Calculated properties

Formula  Space group  Theory  Effective density of states for holes at T = 300 K [per cm³]  Valence-band separation E_v1 − E_v2 within the VBM spin channel [eV]  Separation of the valence-band edges of the two spin channels [eV]
CrSCl  R3m  r2SCAN+rVV10  4.5e+20  0.52  0.76
Cs2TlMo3F12  C2/m  r2SCAN+U  1.9e+20  0.17  0.26
monoclinic Am1 Ca2 O6 Sb1  Pc, No. 7  r2SCAN  1.2e+21  0.00  1.79
triclinic C₁₂H₂₄Ca₂N₆NiO₂₄  P1̄, No. 2  r2SCAN+U+rVV10  5.7e+20  0.22  0.74